Formula, Symmetry, Method, Field gradient Vzz (Cd) [×10²¹ V/m²], Field gradient's asymmetry (Cd), Field gradient Vzz (S) [×10²¹ V/m²], Field gradient's asymmetry (S), Quadrupole coupling size (S) [MHz], Highest NQR line (S) [MHz]
C14H14CdN6O3S2, C2/c, r2SCAN+rVV10, 8.12, 0.65, 21.2, 0.19, 35.5, 17.9